Computed values

## TlNdTe2 (thallium neodymium telluride) in R-3m
r2SCAN+rVV10 results
cell volume (hexagonal axes): 430.3 Å³
number of atoms in the cell: 12